Calculated properties

## BiSbI$_6$ (space group P312, No. 149)
DFT-HSE06 results
calculated band gap: 2.53 eV

## thorium nitride chloride(001) surface (space group P4/nmm, No. 129)
vdW-DF-cx results
surface energy: 0.39 J/m2